Simulation summary

Ga4Al2PSb5 (space group P3m1) | DFT (LDA) | cell volume (Z = 1) 318.0 Å³
Sc8Cd3Ag (space group C2/m) | DFT (PBEsol) | unit-cell volume (24 atoms) 524.3 Å³ | volume per atom 21.84 Å³